compound & space group & functional & result \\
\hline
Te2O3F2 & P-1, triclinic & r²SCAN+rVV10 & number of electrons in occupied 5s states per Te atom 1.5; normalized first moment of the occupied Te 5s projected density of states about the VBM -8.04 eV; number of electrons in occupied 5p states per Te atom 1.7; normalized first moment of the occupied Te 5p projected density of states about the VBM -4.38 eV; number of electrons in occupied 2p states per O atom 5.0; normalized first moment of the occupied O 2p projected density of states about the VBM -2.74 eV \\
C8H10N16O5 & C2/c & r²SCAN+rVV10 & number of electrons in occupied 2p states per N atom 3.2; normalized first moment of the occupied N 2p projected density of states about the VBM -5.22 eV \\